Computed values

At the DFT (r2SCAN) level, LiSc3O4 [I4/mmm] shows a unit cell volume of 165.6 Å³, a number of atoms in the cell of 16 and a volume per atom of 10.35 Å³.
According to DFT (r2SCAN), HfTi2MoN2 [C2] has a unit cell volume (Z = 2) of 157.3 Å³.
According to hybrid DFT (HSE06), zinc-blende indium nitride has a unit cell volume of 123.6 Å³ and a number of atoms in the cell of 8.
At the DFT (r2SCAN) level, SrZrPt2 [P4/mmm] shows a unit cell volume (4 atoms) of 87.07 Å³.
At the MACE-MPA-0 (machine-learned potential) level, NiAuSn2 [P-3m1] shows a unit cell volume of 81.51 Å³ and a number of atoms in the cell of 4.
According to r2SCAN+rVV10, Nb2Co2InSb [P-4m2] has a unit cell volume (6 atoms) of 103.2 Å³.
According to TM, Hf2GeN [P63/mmc] has a unit cell volume of 119.5 Å³ and a number of atoms in the cell of 8.
At the BLYP level, CaLiNiP2 [I-4m2] shows a unit cell volume of 158.1 Å³ and a number of formula units Z of 2.
At the hybrid DFT (HSE06) level, CsRb3Na2Li2Te4 [Fmm2] shows a unit cell volume of 1734 Å³, a number of formula units Z of 4 and a volume per atom of 36.12 Å³.
According to r2SCAN+rVV10, Lu3C4I2 [C2/m] has a unit cell volume of 350.1 Å³ and a number of formula units Z of 2.
According to MACE-MPA-0 (machine-learned potential), ordered In0.5Ga0.25Al0.25N [Pm] has a unit cell volume (8 atoms) of 107.1 Å³ and a volume per atom of 13.38 Å³.
At the DFT-PBE level, MnP-type NiSi [Pnma] shows a unit cell volume (8 atoms) of 98.10 Å³.